Simulation summary

We ran r2SCAN+rVV10 on orthorhombic PdSe$_{2}$ [Pbca, No. 61] and found that its conventional cell volume (Z = 4) is 262.3 Å³.
When Ag2S [C2/m] is calculated with r2SCAN+D3(BJ), the cell volume is 229.4 Å³ and the number of formula units Z is 4.
We ran PBE on ordered LuTa$_{0.5}$Nb$_{0.5}$O$_{4}$ [C2, No. 5] and found that its cell volume (24 atoms) is 287.3 Å³ and its volume per atom is 11.97 Å³.
We ran r2SCAN on InSnBr3 [R3c] and found that its cell volume (hexagonal axes, Z = 6) is 1127 Å³.